Calculated properties

| compound | space group | method | result |
|---|---|---|---|
| cubic ZnRhNiSc | No. 216 | r2SCAN meta-GGA | unscreened plasma energy of free electrons 3.86 eV; lowest plasmon 13.75 eV; plasmonic quality −ε1/ε2 at 633 nm 0.19; sunlight absorbed by an opaque piece 40 %; daylight through a 10 nm film 31 %; mean interband ε2 from 800 to 2500 nm 41 |
| Sr2MgAg | P4/mmm | r2SCAN meta-GGA | unscreened plasma energy of free electrons 4.68 eV; least unscreened plasma energy over polarisations 4.48 eV; lowest plasmon 7.00 eV; plasmonic quality −ε1/ε2 at 633 nm 0.02; sunlight absorbed by an opaque piece 35 %; daylight through a 10 nm film 38 % |